{"formula": "BaPdAl", "sg": "P63/mmc", "case": "(0001) surface", "xc": "r2SCAN", "surface formation energy [J/m^2]": 0.79}
{"formula": "strontium magnesium tetrafluoride (SrMgF4)", "sg": "Cmc21", "case": "(0 1 0)-oriented surface, 14.7 Å thick", "xc": "PBE", "surface formation energy [J/m^2]": 0.36}
{"formula": "H2Cd2O2BrCl", "sg": "P3m1", "case": "(11-20) surface, 3.7 Å film", "xc": "r2SCAN", "remark": "doubtful: it includes the strain energy of another functional's geometry", "surface formation energy [J/m^2]": 0.33}
{"formula": "Li2Pt(11-20) slab", "sg": "P6/mmm", "case": "6.3 Å thick", "xc": "PBE", "remark": "doubtful: it includes the strain energy of another functional's geometry", "surface formation energy [J/m^2]": 0.95}
{"formula": "GaAlNAs", "sg": "P3m1", "case": "(11-20) surface, 5.3 Å film", "xc": "LDA", "remark": "doubtful: it includes the strain energy of another functional's geometry", "surface formation energy [J/m^2]": 0.57}
{"formula": "wolframite-type scandium orthotantalate(0 0 1) slab", "case": "5.1 Å thick", "xc": "PET-MAD-S 1.6 (machine-learned potential)", "surface formation energy [J/m^2]": 1.38}
{"formula": "NbNiB(1 1 1) slab", "sg": "Cmcm", "case": "non-spin-polarized", "xc": "r2SCAN", "surface formation energy [J/m^2]": 2.67}
{"formula": "zincblende gallium mononitride(1 1 0) slab", "sg": "F-43m", "case": "9.5 Å thick", "xc": "PBE", "remark": "doubtful: it includes the strain energy of another functional's geometry", "surface formation energy [J/m^2]": 1.82}
{"formula": "Cs2CaS2(0001) slab", "sg": "R-3m", "xc": "r2SCAN+rVV10", "surface formation energy [J/m^2]": 0.08}
{"formula": "InAl2P2As(11-20) slab", "sg": "P3m1", "case": "6.0 Å thick", "xc": "LDA", "remark": "doubtful: it includes the strain energy of another functional's geometry", "surface formation energy [J/m^2]": 0.97}
{"formula": "Hf4IrTl", "sg": "P4/mmm", "case": "(001) surface", "xc": "r2SCAN", "surface formation energy [J/m^2]": 1.35}
{"formula": "ordered In0.5Al0.5Sb(11-20) slab", "sg": "R3m", "case": "9.0 Å thick", "xc": "PBE", "remark": "doubtful: it includes the strain energy of another functional's geometry", "surface formation energy [J/m^2]": 0.41}